Computed values

YScNb2O8 (P2, No. 3) by SevenNet-l3i5+D3(BJ) (machine-learned potential) => average volume per atom 12 Å3/atom
Li4SnVO6 (C2, No. 5) by r²SCAN+U => CBM effective mass 6.10 m₀